{"compound": "OF", "space_group": "C2, No. 5", "method": "rev-vdW-DF2", "volume of the unit cell (8 atoms) [Å³]": 124.6, "volume per atom [Å³]": 15.57}
{"compound": "Al2Ga2Sb3P", "space_group": "Cmm2, No. 35", "method": "PET-OMat-S (machine-learned potential)", "volume of the unit cell [Å³]": 441.7, "number of formula units Z": 2}
{"compound": "MnSb2VO6", "space_group": "C2/c", "method": "PBE+U", "volume of the unit cell [Å³]": 548.4, "number of atoms in the cell": 40, "volume per atom [Å³]": 13.71}
{"compound": "PtNiCuAl3", "space_group": "P4mm, No. 99", "method": "optB88-vdW", "volume of the unit cell [Å³]": 80.97, "number of formula units Z": 1}
{"compound": "hcp Ag", "method": "PET-OMat-S (machine-learned potential)", "volume of the unit cell (2 atoms) [Å³]": 35.70}
{"compound": "YCoSb2", "space_group": "P4/nmm, No. 129", "method": "r²SCAN", "volume of the unit cell (8 atoms) [Å³]": 178.2}
{"compound": "Nb5WCo4", "space_group": "P4/mmm, No. 123", "method": "HSE06", "volume of the unit cell [Å³]": 144.3, "number of formula units Z": 1}
{"compound": "MgCd4Zn2Te7", "space_group": "Imm2, No. 44", "method": "r²SCAN", "volume of the unit cell [Å³]": 925.0, "number of formula units Z": 2}
{"compound": "Ca2AgAtO6", "space_group": "R3, No. 146", "method": "r²SCAN", "volume of the unit cell (hexagonal axes) [Å³]": 430.8, "number of formula units Z": 3}
{"compound": "LaPd6As", "space_group": "P4/mmm, No. 123", "method": "r²SCAN", "volume of the unit cell (8 atoms) [Å³]": 135.5}
{"compound": "Ge2Sn", "space_group": "I-4m2, No. 119", "method": "PBEsol", "volume of the unit cell [Å³]": 319.9, "number of formula units Z": 4, "volume per atom [Å³]": 26.66}
{"compound": "Hg4S3Te", "space_group": "Pm, No. 6", "method": "Stillinger-Weber (force field)", "volume of the unit cell [Å³]": 215.8, "number of formula units Z": 1}